Computed values

* ordered Ge₀.₅Si₂.₅N₄ [R3̄m, no. 166]: MACE-MPA-0 (machine-learned potential) volume 8.7 Å³/atom
* HfMnSi [P6̄2m, no. 189]: DFT (PBE) net moment 0.00 μB/atom